First-principles data

At the r2SCAN+D3(BJ) level, an ultrathin sheet of SnSSe (C2/m) (2 layers thick) shows a surface electron affinity of 5.2 eV.